Compound, Space group, System, Functional, Result
Ti6C5H, C2/m, -, r²SCAN, formation energy -1.0 eV per atom
AlInP2 (100) [zincblende (110)] with a hexagonal CdS (11-20) overlayer, -, -, r2SCAN+rVV10 with HSE06 band edges, valence offset (film less substrate) -0.99 eV; conduction offset (film less substrate) -0.98 eV
Y2NiAlO6, P21/c, -, r2SCAN+U, "electrons per atom (filled shells, Y 4d) 1.2; band centre from the valence band top (filled shells, Y 4d) -3.05 eV; electrons per atom (filled shells, Ni 3d) 8.1; band centre from the valence band top (filled shells, Ni 3d) -3.42 eV; electrons per atom (filled shells, Al 3p) 0.6; band centre from the valence band top (filled shells, Al 3p) -4.07 eV"
Pd6GaSn, P4/mmm, -, r²SCAN, states at the Fermi level 0.71 per eV per atom
Ba2YInSe5, Cmc21, -, r2SCAN+rVV10, "rms displacement at 298 K (In, a) 0.103 Å; rms displacement at 298 K (In, b) 0.128 Å; rms displacement at 298 K (In, c) 0.115 Å; rms displacement at 298 K (Se, a) 0.101 Å; rms displacement at 298 K (Se, b) 0.109 Å; rms displacement at 298 K (Se, c) 0.108 Å"
Hg3SSe2, Cmc21, -, r²SCAN, volume 28 Å³ per atom
Ba6Ga5N, R-3c, -, r²SCAN, bulk modulus 30 GPa
ordered BeSn0.5Si0.5As2, I-4, arsenic vacancy (V_As), r2SCAN with HSE06 band edges, emission width at 300 K (electron capture at charge +1) 0.26 eV